DFT results

Q: What does r²SCAN+U give for Sr2UPuO6 [P21/c]?
A: The magnetic moment per formula unit is 6.0 μB.

Task: estimate the r²SCAN result for MoNiAs [P-62m].
Answer: total spin moment 0.00 μB/formula unit

Q: What does r²SCAN give for TmNiIn4 [Cmcm, No. 63] (remark: 4f moments left out)?
A: The total magnetic moment per formula unit is 0.00 μB.

Q: What does r²SCAN+U give for NiTa2O6 [R3, No. 146]?
A: The net moment is 0.00 μB/formula unit.

Task: estimate the r²SCAN result for YCo2Sb2 [I4/mmm, No. 139].
Answer: net moment per formula unit 1.8 μB

Q: What does r²SCAN+rVV10 give for TlPF6 [R-3m, No. 166]?
A: The total magnetic moment is 0.00 μB per formula unit.

Task: estimate the r²SCAN+U result for Mg2FeSbO6 [R3, No. 146].
Answer: magnetic moment 0.00 μB per formula unit

Q: What does r²SCAN give for HfZnAl2 [Cmcm, No. 63]?
A: The total spin moment is 0.00 μB/formula unit.

Q: What does DFT-LDA give for PaIn [P4/mmm, No. 123]?
A: The magnetic moment per formula unit is 0.00 μB.

Q: What does r²SCAN+rVV10 give for NaSrBi [P63/mmc, No. 194]?
A: The magnetic moment is 0.00 μB per formula unit.

Q: What does r²SCAN give for Co8Ir [I4/mmm]?
A: The net magnetic moment is 16.03 μB per formula unit.

Task: estimate the r²SCAN+rVV10 result for Tl3TaTe4 [I-43m, No. 217].
Answer: net magnetisation 0.00 μB per formula unit